{"compound": "Fe₃O₅B ludwigite", "space_group": "Pbam", "method": "r2SCAN+U", "unit-cell volume [Å³]": 360.7, "number of atoms in the cell": 36}